Simulation summary

Experimentally, unstrained Sn (α, Fd-3m) has a band gap of 0.0 eV (300 K). diamond cubic Sn (uniaxial strain ε = -0.8% along [001]) was studied in LDA+SOC, where its calculated energy band gap equals 0.00 eV.
Within r²SCAN+rVV10, triclinic C22H20CoN6O10 [P-1] is found to have an electron mass 13° off the [110] direction of 1.2 m₀ and an electron mass 3° off the [1−10] direction of 2.6 m₀.